{"formula": "zirconium titanate", "sg": "P2/c, #13", "case": "zirconium vacancy, growth conditions most conducive to defect formation", "xc": "r2SCAN with HSE06 band edges", "defect formation energy at the valence band maximum (q = -4) [eV]": 13.25}
{"formula": "(001) Al3Mo surface", "sg": "C2/m, #12", "case": "Al termination above Al and Mo", "xc": "r²SCAN", "outward shift δz of outer Al atoms with respect to mid-slab [angstrom]": -0.14}
{"formula": "C14H16N2O3S", "sg": "Pc, #7", "xc": "r2SCAN+rVV10", "E_above_hull [meV atom⁻¹]": 202, "cohesive energy per atom [eV atom⁻¹]": 4.82, "crystal density [g/cm^3]": 1.44}
{"formula": "Au2CZr2", "sg": "R-3m, #166", "case": "using the Ti2Au2C cell parameters", "xc": "r²SCAN", "C33 [GPa]": 483.2, "C44 [GPa]": 118.2, "Poisson's ratio (Hill)": 0.358, "polycrystalline longitudinal sound velocity [km/s]": 5.374, "polycrystalline shear wave velocity [km/s]": 2.530, "elastic Debye temperature θD [K]": 346.1}
{"formula": "Br3Er2O", "sg": "C2/m, #12", "xc": "HSE", "remark": "4f levels left out", "theoretical E_gap [eV]": 1.53}
{"formula": "BaNa2Se4V", "sg": "I-42m, #121", "xc": "r2SCAN+rVV10", "EFG tensor eigenvalue Vzz for Se [×10²¹ V/m²]": 4.14, "asymmetry parameter η of the Se EFG tensor": 0.31}
{"formula": "LuS2Tl", "sg": "R-3m, #166", "xc": "r²SCAN", "n(Tl 6s) per atom summed over filled states": 1.9, "DOS-weighted average of E − E_VBM over occupied Tl 6s states [eV]": -4.76, "n(Tl 6p) per atom summed over filled states": 0.9, "n(Lu 5d) per atom summed over filled states": 1.8, "n(Lu 4f) per atom summed over filled states": 14, "DOS-weighted average of E − E_VBM over occupied Lu 4f states [eV]": -4.59}
{"formula": "Br3NdY", "sg": "C2/m, #12", "xc": "r2SCAN+rVV10", "remark": "4f levels left out", "E_above_hull [meV atom⁻¹]": 0.0, "crystal density [g/cm^3]": 5.09}